DFT results

DFT (PBE) predicts that thallium fluoride [Cmcm] has a unit cell volume (Z = 4) of 209.4 Å³.
PET-OMAD-S (machine-learned potential) gives C1 Cu1 N1 Se1 [R3m] a unit cell volume (hexagonal axes, Z = 3) of 229.2 Å³.